DFT results

KTlCdSiS4 in I222, #23 | SevenNet-l3i5+D3(BJ) (machine-learned potential) | unit cell volume 383.6 Å³ | number of atoms in the cell 16
Fe2SBr2 in Cmcm | r2SCAN+rVV10 | volume of the unit cell (20 atoms) 493.0 Å³ | volume per atom 24.65 Å³
C10H6O4 in P2_1/c, #14 | r2SCAN+rVV10 | volume of the conventional unit cell (Z = 2) 381.6 Å³
ZrTaSn2S8 in P2/m | rev-vdW-DF2 | volume of the conventional unit cell (Z = 1) 269.5 Å³
CuAl2-type Ta2Ni | EAM (force field) | unit cell volume 185.2 Å³ | number of atoms in the cell 12
Ti8C3N4 in R-3m, #166 | DFT (r2SCAN) | unit cell volume (hexagonal axes, 45 atoms) 466.2 Å³ | volume per atom 10.36 Å³
C14H10N4O3 in P-1 | r2SCAN+rVV10 | unit-cell volume 584.0 Å³ | number of formula units Z 2
Be2CdZnTe4 in P3m1 | GAM | cell volume 232.9 Å³ | number of formula units Z 1
ZrAgZn in P-62m | r2SCAN+SOC | cell volume 164.1 Å³ | number of formula units Z 3 | volume per atom 18.24 Å³
ZnLiAl in P4mm, #99 | DFT-LDA | cell volume V (Z = 1) 48.01 Å³ | volume per atom 16.00 Å³
Nb3Se in Pm-3n, #223 | PET-OMAD-S (machine-learned potential) | conventional cell volume (8 atoms) 133.0 Å³
TaTiMoS6 in P3m1 | r2SCAN+rVV10 | unit-cell volume 169.9 Å³ | number of formula units Z 1
TaVH4 in P3m1, #156 | DFT (r2SCAN) | conventional cell volume 42.18 Å³ | number of atoms in the cell 6
PbAmI4 in C2/m, #12 | r2SCAN+rVV10 | unit cell volume (Z = 2) 510.6 Å³
Y2Co2Zn3 in C2/m | DFT (r2SCAN) | cell volume 244.4 Å³ | number of atoms in the cell 14
SiO2 in P6222 | non-SCC DFTB (tight binding) | unit cell volume (9 atoms) 117.2 Å³ | volume per atom 13.02 Å³
TiN | r2SCAN+rVV10 | cell volume 75.79 Å³ | number of atoms in the cell 8 | volume per atom 9.474 Å³
RbRhTe2 in P-3m1, #164 | DFT (PBEsol) | conventional cell volume (4 atoms) 115.2 Å³ | volume per atom 28.80 Å³
rock salt CaTe | DFT (PBEsol) | volume of the unit cell 250.0 Å³ | number of atoms in the cell 8
Na6SiWO8 in P2, #3 | PET-OMat-S (machine-learned potential) | cell volume (Z = 1) 196.8 Å³ | volume per atom 12.30 Å³
WMoSe4 in Pmma, #51 | r2SCAN+D3(BJ) | cell volume V 246.2 Å³ | number of formula units Z 2
chalcostibite CuSbS2 | B3LYP | cell volume (16 atoms) 373.3 Å³ | volume per atom 23.33 Å³
Ca3Hf2Ge in Pc, #7 | DFT (r2SCAN) | unit cell volume (Z = 12) 2226 Å³
Ag11V12IF72 in Pm, #6 | DFT (r2SCAN) | cell volume (Z = 1) 1411 Å³
HfTiAg3 in P4mm, #99 | DFT (PBEsol) | cell volume V 173.4 Å³ | number of atoms in the cell 10
Cd4Mg3SeTe6 in R3m, #160 | DFT (PBE) | cell volume V (hexagonal axes) 1453 Å³ | number of atoms in the cell 42 | volume per atom 34.59 Å³
Zr2TaRu6Al3 in Cmmm, #65 | hybrid DFT (HSE06) | volume of the conventional unit cell 357.9 Å³ | number of atoms in the cell 24
TaPt2 in Cmcm, #63 | MS-B86bl | unit-cell volume 190.2 Å³ | number of atoms in the cell 12
Ti2TaNi2Al5 in P4/mbm, #127 | EAM (force field) (remark: doubtful: it relaxed to a cell whose proportions differ from the given one's by over 8%) | cell volume (20 atoms) 322.5 Å³ | volume per atom 16.12 Å³
LaInV2O8 in I-4m2, #119 | PET-MAD-S 1.6 (machine-learned potential) | unit-cell volume (24 atoms) 328.2 Å³
ZrWC2 in P-6m2, #187 | DFT (PBE) | unit cell volume 45.97 Å³ | number of atoms in the cell 4
Sc3GeN2 in P63/mmc | PET-MAD-S 1.6 (machine-learned potential) | unit cell volume 166.3 Å³ | number of atoms in the cell 12